{"formula": "PrPS4", "sg": "I41/acd", "case": "at 300 K", "xc": "r2SCAN", "phonon thermal conductivity [W m-1 K-1]": 2.2, "isotope-pure lattice thermal conductivity (LTC) [W m-1 K-1]": 2.2, "κ_lat (grain size 100 nm) [W m-1 K-1]": 1.3, "lattice heat diffusivity [mm²/s]": 1.5, "heat capacity at constant volume (C_v) [MJ/(m³ K)]": 1.45, "specific-heat-weighted anharmonic phonon linewidth in percent of frequency": 2.3}
{"formula": "InV2O6", "sg": "P-1", "case": "at 600 K", "xc": "r2SCAN+U", "κ_L,a [W m-1 K-1]": 2.8, "lattice thermal conductivity along the b axis [W m-1 K-1]": 2.3, "c-axis phonon thermal conductivity k_ph [W m-1 K-1]": 3.4}